According to PBEsol, wurtzite Si₀.₅Ge₀.₅ has an entropy at 298.15 K of 25.82 J/(mol K).
At the PET-OMat, harmonic, at constant volume, on a structure that the potential relaxed and DFT didn't level, Co₂MnB in Pnma, no. 62 shows a harmonic heat capacity at 298 K by a learned potential of 83.6 J/(mol K).
According to PBEsol, AuCu2 in Fd-3m has a lowest optical phonon at the zone centre (negative if imaginary) of 56.71 cm⁻¹, a mean linear thermal expansion coefficient at 300 K of 17.40 10⁻⁶/K, a mean Grüneisen parameter at 300 K of 2.858, a heat capacity at constant pressure at 300 K of 75.36 J/(mol K) and an entropy at 298.15 K of 119.94 J/(mol K).
At the a learned potential, harmonic, at constant volume, on a structure that the potential relaxed and DFT didn't level, SnRe₃As₂P₄ in I4/mmm, no. 139 (element: Sn) shows a harmonic heat capacity at 298 K by a learned potential of 221 J/(mol K).